Computed values

| crystal | symmetry | method | result |
|---|---|---|---|
| NaHg2O2Cl | P6222 | DFT-r2SCAN | unit cell volume 356.6 Å³; number of atoms in the cell 18; volume per atom 19.81 Å³ |
| FeCoNi6 | Fm-3m | GAM | unit cell volume (Z = 4) 357.9 Å³ |
| NbSTe | P63mc | PBE+D3(BJ) | unit cell volume 133.0 Å³; number of formula units Z 2 |
| GaAlAs2 | P3m1 | DFT-PBEsol | unit cell volume 91.29 Å³; number of formula units Z 1 |
| Pt5Ni7 | Pmmm | MEAM (force field) | unit cell volume (Z = 1) 152.7 Å³ |
| MgZr2Rh | P4mm | DFT-PBEsol | unit cell volume 76.67 Å³; number of atoms in the cell 4; volume per atom 19.17 Å³ |
| BaSr2MgSi2O8 | P-3m1 | DFT-HSE06 | unit cell volume (14 atoms) 183.7 Å³; volume per atom 13.12 Å³ |
| Y2FePt4Si3 | P-4m2 | DFT-r2SCAN | unit cell volume (10 atoms) 172.3 Å³ |
| Hf3C2O | C2/m | DFT-r2SCAN | volume of the unit cell (Z = 4) 294.7 Å³ |
| Ti2Au3 | C2/m | DFT-PBEsol | unit cell volume 164.0 Å³; number of atoms in the cell 10 |
| NiAu7 | Fm-3m | DFT-PBE | unit-cell volume (Z = 4) 548.7 Å³; volume per atom 17.15 Å³ |
| HfTiO4 | I-4m2 | SevenNet-0 (machine-learned potential) | unit cell volume 156.1 Å³; number of atoms in the cell 12; volume per atom 13.01 Å³ |
| Ti2TaRu3 | P4/mmm | PET-OMAD-S (machine-learned potential) | volume of the unit cell (6 atoms) 87.49 Å³ |
| Sr3O2(O2) | Imm2 | DFT-r2SCAN | unit-cell volume (14 atoms) 232.3 Å³ |
| B11 TiAu | - | vdW-DF3-opt2 | cell volume (4 atoms) 66.88 Å³ |
| Ga3AlBSb5 | R3m | DFT-r2SCAN | unit cell volume (hexagonal axes, Z = 3) 805.2 Å³; volume per atom 26.84 Å³ |
| PbGe2SSe2 | P3m1 | DFT-PBEsol | volume of the conventional unit cell (12 atoms) 274.5 Å³ |
| AgBr | F-43m | DFT-HSE06 | conventional cell volume (8 atoms) 249.8 Å³ |
| Ta2HfW2C5 | C2/m | DFT-r2SCAN | conventional cell volume (20 atoms) 221.6 Å³; volume per atom 11.08 Å³ |
| Ba2Zn4Al2SiGe | Amm2 | PET-MAD-S 1.6 (machine-learned potential) | unit cell volume 431.1 Å³; number of atoms in the cell 20 |
| Al4AsBi3 | R3m | DFT-HSE06 | cell volume V (hexagonal axes, Z = 3) 710.2 Å³ |
| CaMgPH | R-3m | SevenNet-l3i5 (machine-learned potential) | unit cell volume (hexagonal axes) 451.2 Å³; number of formula units Z 6; volume per atom 18.80 Å³ |
| Sr3CaZn2 | P4/mmm | r2SCAN+D4 | volume of the unit cell 212.1 Å³; number of formula units Z 1 |
| HfNiGe | P-6m2 | DFT-PBEsol | volume of the unit cell (3 atoms) 45.26 Å³ |